Calculated properties

Crystal	Space group	Method	Result
LaY2P3	P63/mcm	r2SCAN+rVV10	unit cell volume 301.1 Å³; number of atoms in the cell 12; volume per atom 25.09 Å³
KBiTi₂O₆	P4mm, No. 99	DFT (PBEsol)	cell volume V (10 atoms) 123.9 Å³; volume per atom 12.39 Å³
Ti₅TaNb₆	Cmmm, No. 65	DFT (r2SCAN)	volume of the conventional unit cell 427.0 Å³; number of atoms in the cell 24
CrCoB₈	P2₁2₁2, No. 18	DFT (r2SCAN)	cell volume 146.6 Å³; number of atoms in the cell 20; volume per atom 7.330 Å³